crystal, space group, theory, result, experimental value
ZnMg2TeO6, "P-1, triclinic", r2SCAN meta-GGA, electron DOS mass 0.38 m₀; electron effective mass in the lightest direction 0.36 m₀; effective electron mass mn* in the direction of largest mass 0.41 m₀; vertical energy gap from the conduction band edge to the next band up 1.99 eV; hole DOS mass 5.51 m₀; mh* along the lightest direction 1.97 m₀, -
β-brass (CuZn), Pm-3m, DFT (PBEsol), intrinsic resistivity at 300 K 4 μΩ cm, resistivity = 5 μΩ cm
AuAgMg2, "P4/mmm, tetragonal", vdW-DF-C09, DOS within ~0.4 eV of EF 0.286 states/eV per atom, -
Cd3Ti4S8Cl6, P-3, r2SCAN+D4, crystal density 3.48 g cm⁻³; energy above the convex hull of competing phases 10 meV/atom, -